In7N3Sb2As2 (P1), under 2 GPa pressure / DFT-r2SCAN (remark: doubtful: a label or description may not fit the structure that was computed) / longest In–X distance (X = first-shell neighbor): 2.750 Å